Calculated properties

Within HSE06, Sn$_3$Zn$_4$GeN$_8$ in P1 (P = 15 GPa) is found to have a longest Ge bond length in the first coordination shell of 1.845 angstrom and a volume change of -7.644 %.